Cl6 Cs2 Mn1 [Fm3̄m], neutral missing Cs atom, cell size N_atoms = 36
functional: DFT-r2SCAN
total magnetic moment per cell: 13 μ_B
largest atomic spin magnetic moment: 2.974 μ_B